Within DFT-r2SCAN, SrZnSbAs in P4/nmm is found to have a hyperbolic bandwidth of 1.28 eV, a C* (CIE L*C*h) of 13, a color coordinate L* of 59, a redness (a*) of 6, a b* of -12 and a plasma energy (minimum over polarisation directions) of 0.81 eV.
Within DFT-r2SCAN, Pt2Al3Si in Pn-3m is found to have a hyperbolic bandwidth of 0.00 eV, a C* (CIE L*C*h) of 48, a color coordinate L* of 88, a redness (a*) of -6, a b* of 47 and a plasma energy (minimum over polarisation directions) of 6.23 eV.
Within r²SCAN+rVV10, zirconium silicon telluride (ZrSiTe) in P4/nmm is found to have a hyperbolic bandwidth of 0.18 eV, a C* (CIE L*C*h) of 3, a color coordinate L* of 69, a redness (a*) of -2, a b* of -3 and a plasma energy (minimum over polarisation directions) of 1.38 eV.
Li5Cd2Bi5 in P4mm was studied in r²SCAN+rVV10, where its hyperbolic bandwidth equals 0.00 eV, its C* (CIE L*C*h) equals 4, its color coordinate L* equals 89, its redness (a*) equals -1, its b* equals 4 and its plasma energy (minimum over polarisation directions) equals 3.80 eV.
LiOsB in P4/nmm was studied in r²SCAN+rVV10, where its hyperbolic bandwidth equals 0.09 eV, its C* (CIE L*C*h) equals 10, its color coordinate L* equals 62, its redness (a*) equals -7, its b* equals -7 and its plasma energy (minimum over polarisation directions) equals 1.94 eV.
1T-palladium ditelluride was studied in DFT-r2SCAN, where its hyperbolic bandwidth equals 0.00 eV, its C* (CIE L*C*h) equals 4, its color coordinate L* equals 90, its redness (a*) equals -1, its b* equals 3 and its plasma energy (minimum over polarisation directions) equals 5.02 eV.
Within DFT-r2SCAN, CaPb in Pm-3m is found to have a hyperbolic bandwidth of 0.00 eV and a plasma energy (minimum over polarisation directions) of 7.26 eV.
Within DFT-r2SCAN, Pd2GeTe6 in P-3m1 is found to have a hyperbolic bandwidth of 0.00 eV, a C* (CIE L*C*h) of 3, a color coordinate L* of 91, a redness (a*) of -1, a b* of 3 and a plasma energy (minimum over polarisation directions) of 4.00 eV.